Calculated properties

Calculations on Mg4Ir2InGe (P-6m2) with DFT (r2SCAN) yield an energy above hull of 58 meV/atom, a cohesive energy of 3.82 eV/atom, a states at Fermi level of 0.57 per eV per atom, an unenhanced Sommerfeld coefficient of 10.80 mJ/(mol K²), a density of 7.59 g/cm³ and a formation energy with spin-orbit coupling of -0.389 eV/atom.
With r²SCAN+rVV10, we obtain for C2H4K2N8O2 (P2_1/c) an isochoric heat capacity (50 K) of 63 J/(mol K), an isochoric heat capacity (100 K) of 126 J/(mol K), an isochoric heat capacity (200 K) of 182 J/(mol K), an isochoric heat capacity (298 K) of 227 J/(mol K), an isochoric heat capacity (600 K) of 324 J/(mol K) and an isochoric heat capacity (1000 K) of 380 J/(mol K).
With DFT (r2SCAN), we obtain for Nb2V4W3 (P-3m1) an energy above hull of 70 meV/atom, a cohesive energy of 6.18 eV/atom, a states at Fermi level of 1.16 per eV per atom, an unenhanced Sommerfeld coefficient of 24.57 mJ/(mol K²), a density of 11.49 g/cm³ and a formation energy with spin-orbit coupling of -0.013 eV/atom.
With PBEsol+DMFT, we obtain for tetragonal SrCuO2 (-1.5% axial strain in the [001] direction) an electronic heat capacity coefficient γ of 2.824 mJ/(mol K²).
Calculations on SmCu3Fe4O12 (Im-3) with r²SCAN+U yield a vibrational entropy (50 K) of 14 J/(mol K), a vibrational entropy (100 K) of 72 J/(mol K), a vibrational entropy (200 K) of 218 J/(mol K), a vibrational entropy (298 K) of 354 J/(mol K), a vibrational entropy (600 K) of 654 J/(mol K) and a vibrational entropy (1000 K) of 898 J/(mol K).
With DFT (r2SCAN), we obtain for MgNi9In2 (R-3m) an energy above hull of 91 meV/atom, a cohesive energy of 4.06 eV/atom, a states at Fermi level of 0.74 per eV per atom, an unenhanced Sommerfeld coefficient of 21.0 mJ/(mol K²) and a density of 8.35 g/cm³.
With r²SCAN+U, we obtain for Sr9Ni7O21 (R-3c) an isochoric heat capacity (50 K) of 130 J/(mol K), an isochoric heat capacity (100 K) of 329 J/(mol K), an isochoric heat capacity (200 K) of 592 J/(mol K), an isochoric heat capacity (298 K) of 729 J/(mol K), an isochoric heat capacity (600 K) of 866 J/(mol K) and an isochoric heat capacity (1000 K) of 899 J/(mol K).
Calculations on LaNiCuZn2 (Imm2) with DFT (r2SCAN) yield an energy above hull of 88 meV/atom, a cohesive energy of 3.33 eV/atom, a states at Fermi level of 0.49 per eV per atom, an unenhanced Sommerfeld coefficient of 5.75 mJ/(mol K²) and a density of 7.41 g/cm³.